DFT results

Calculations on Fe2Co3Au3 [P4mm] with PET-OMat-S (machine-learned potential) yield a cell volume of 111.7 Å³ and a number of formula units Z of 1. With DFT (r2SCAN), we obtain for orthorhombic NaBa3Y3Si6O20 [Ama2] a cell volume (Z = 4) of 1921 Å³. Calculations on V6PtNi [Pm-3] with DFT-PBEsol yield a cell volume (Z = 1) of 103.0 Å³ and a volume per atom of 12.87 Å³. With PET-OMat-S (machine-learned potential), we obtain for monoclinic Y6AlCr2N3 [C2/m] (remark: not the ground state) a cell volume of 479.9 Å³ and a number of formula units Z of 2. With DFT (r2SCAN), we obtain for rhombohedral K3Au3P2 [R-3m] a cell volume (hexagonal axes) of 643.9 Å³ and a number of atoms in the cell of 24. Calculations on hexagonal In2CN2O2 [P6_3/mmc] with WC yield a cell volume (14 atoms) of 173.9 Å³. Calculations on monoclinic SrPbZrTiO6 [Pm] with DFT-PBE yield a cell volume of 139.3 Å³, a number of atoms in the cell of 10 and a volume per atom of 13.93 Å³. Calculations on monoclinic Cd5BeS3Te3 [Cm] with WC yield a cell volume of 642.0 Å³ and a number of formula units Z of 2. With AM05, we obtain for orthorhombic MnNi2Pd3Ge3 [Amm2] a cell volume (18 atoms) of 246.5 Å³. With PET-OMAD-S (machine-learned potential), we obtain for trigonal AuCu2InSn4 [P-3m1] a cell volume of 172.3 Å³ and a number of atoms in the cell of 8. With DFT (r2SCAN), we obtain for monoclinic Sc2Ti2N3 [C2/m] a cell volume (14 atoms) of 167.9 Å³ and a volume per atom of 11.99 Å³. Calculations on tetragonal YAg2Al2 [I4/mmm] with DFT-PBEsol yield a cell volume (10 atoms) of 195.5 Å³. Calculations on Ba4ZnCd [Cmmm] with hybrid DFT (HSE06) yield a cell volume (12 atoms) of 559.0 Å³. Calculations on rhombohedral Ca3SiGe5 [R3] with PET-OMat-S (machine-learned potential) yield a cell volume (hexagonal axes) of 628.4 Å³ and a number of atoms in the cell of 27. With r2SCANh, we obtain for trigonal LiCaCuS2 [P3m1] a cell volume (5 atoms) of 87.80 Å³. With r2SCAN+rVV10, we obtain for monoclinic Cu2CdGeTe3S [Cm] a cell volume of 412.6 Å³, a number of formula units Z of 2 and a volume per atom of 25.79 Å³. With DFT (r2SCAN), we obtain for tetragonal Sr2CuO4 [I4/mmm] a cell volume (Z = 2) of 181.7 Å³. Calculations on CaZn2SSe2 [I-4m2] with DFT-PBEsol yield a cell volume of 294.5 Å³ and a number of formula units Z of 2. Calculations on trigonal CsCrVCl6 [P312] with r2SCAN+U+rVV10 yield a cell volume (9 atoms) of 265.1 Å³. Calculations on rhombohedral Co3Ge2 [R-3m] with DFT (r2SCAN) yield a cell volume (hexagonal axes, Z = 6) of 389.3 Å³. With PET-OMAD-S (machine-learned potential), we obtain for tetragonal Cd2ZnTe3 [I-4m2] a cell volume (Z = 2) of 385.0 Å³. With DFT-PBEsol, we obtain for monoclinic HfNiGeSi [Pm] a cell volume of 122.1 Å³ and a number of formula units Z of 2. Calculations on RbIF [Fmmm] with hybrid DFT (HSE06) yield a cell volume of 748.1 Å³ and a number of atoms in the cell of 24. Calculations on monoclinic Lu8Bi7VO32 [C2] with r2SCANh yield a cell volume of 1188 Å³ and a number of atoms in the cell of 96.